DFT results

1. Ti3Al4C6 (R-3m): r2SCAN meta-GGA cell volume (hexagonal axes) 421.2 Å³, number of formula units Z 3
2. pyrite-type manganese ditelluride (Pa3̄): r2SCAN meta-GGA unit cell volume 336.4 Å³, number of formula units Z 4, volume per atom 28.03 Å³
3. monoclinic RbAuSeS₂ (C2/c): r2SCAN+rVV10 cell volume (20 atoms) 549.4 Å³, volume per atom 27.47 Å³
4. tetragonal LiSr₂RuO₆ (I4/m): DFT (PBEsol) (remark: doubtful) volume of the conventional unit cell 233.5 Å³, number of atoms in the cell 20